First-principles data

r²SCAN with HSE06 band edges predicts that the Ga_{Nb} defect in Ba2GaNbO6 [Fm-3m, #225] has a unpaired electrons (charge 0) of 2, a unpaired electrons (charge -1) of 1 and a unpaired electrons (charge -2) of 0.00. r²SCAN+rVV10 predicts that BaCuSbH [P4/nmm] has a volume of 21.9 Å³ per atom. r²SCAN+rVV10 predicts that the trigonal magnesium iodide (01-11)/cubic gallium arsenide (100) interface, lattice match 4 has a work of separation of 0.325 J/m², a shortest distance across of 2.61 Å and an interface dipole of 0.192 eV. r²SCAN predicts that La3InO3 [C2/m] has a field gradient Vzz (In) of -20.2 ×10²¹ V/m², a field gradient's asymmetry (In) of 0.62, a quadrupole coupling size (In) of 376 MHz and a highest NQR line (In) of 60.7 MHz. r²SCAN+rVV10 gives Tb4SiBr6 [Pbam, #55] a colour CIELAB (L*) of 62, a colour CIELAB (a*) of -11, a colour CIELAB (b*) of 9 and a colour CIELAB (C*) of 14. r²SCAN+rVV10 gives Tl2BiInBr6 [R3, #146] an elastic constant (C11) of 31.0 GPa, an elastic constant (C12) of 22.0 GPa, an elastic constant (C13) of 9.6 GPa, an elastic constant (C33) of 6.3 GPa, an elastic constant (C44) of 3.8 GPa and an elastic constant (C14) of -3.1 GPa. r²SCAN predicts that Sr2Mg4Zn3Ga [P-4m2, #115] has a permittivity at 633 nm (ε1) of -15 and a permittivity at 633 nm (ε2) of 10. r²SCAN+rVV10 predicts that a-As28Sb8Te40Se24 (remark: a learned potential made the glass; this method failed its lab check; its conductivities tend to be low) has a Allen-Feldman thermal conductivity (600 K) of 0.138 W/(m K).